Computed values

Crystal & Method & Remark & Electronic contribution to the dielectric constant & Static dielectric constant \\
\hline
Si$_{0.84}$Zr$_{0.16}$O$_{1.24}$N$_{0.507}$ glass & r²SCAN+rVV10 & a learned potential made the glass & 3.07 & 7.45 \\
(Ta$_{2}$O$_{5}$)$_{0.85}$(Al$_{2}$O$_{3}$)$_{0.15}$ glass & r²SCAN+rVV10 & a learned potential made the glass & 4.01 & 17.3 \\
Si$_{0.95}$B$_{0.05}$O$_{0.067}$N$_{1.272}$ glass & r²SCAN+rVV10 & a learned potential made the glass & 4.04 & 8.21 \\
(In$_{2}$O$_{3}$)$_{0.389}$(ZnO)$_{0.611}$ glass & r²SCAN+rVV10 & a learned potential made the glass & 4.51 & 14.6 \\
(SiO$_{2}$)$_{0.691}$(Al$_{2}$O$_{3}$)$_{0.235}$(CaO)$_{0.074}$ glass & r²SCAN+rVV10 & a learned potential made the glass & 2.29 & 5.37 \\
(In$_{2}$O$_{3}$)$_{0.389}$(MgO)$_{0.333}$(SiO$_{2}$)$_{0.278}$ glass & r²SCAN+rVV10 & a learned potential made the glass & 3.66 & 11.9 \\
amorphous Ga50Sn23Zn18Zr9 oxide & r²SCAN+rVV10 & a learned potential made the glass & 3.92 & 13.8 \\
(SiO$_{2}$)$_{0.726}$(B$_{2}$O$_{3}$)$_{0.19}$(ZnO)$_{0.083}$ glass & r²SCAN+rVV10 & a learned potential made the glass & 2.19 & 4.14 \\
64.5SiO$_{2}$·35.5Na$_{2}$O glass & r²SCAN+rVV10 & a learned potential made the glass; the cells have voids & 2.22 & 6.27 \\
Ag$_{7}$Ge$_{7}$Sb$_{25}$Se$_{61}$ glass (at.%) & r²SCAN+rVV10 & a learned potential made the glass & 9.72 & 22.6 \\
Si$_{63}$C$_{23}$H$_{14}$ glass (ρ = 2.222 g/cm³) & r²SCAN+rVV10 & a learned potential made the glass & 11.4 & 14.2 \\
(HfO$_{2}$)$_{0.694}$(La$_{2}$O$_{3}$)$_{0.156}$(SiO$_{2}$)$_{0.15}$ glass & r²SCAN+rVV10 & a learned potential made the glass & 3.99 & 18.7 \\